Ti3TaFe2NiIrAs4 [P2]; hybrid DFT (HSE06); theoretical VBM–CBM gap 1.2 eV
Tl2PbRuF8 [P2/m]; hybrid DFT (HSE06); theoretical VBM–CBM gap 2.5 eV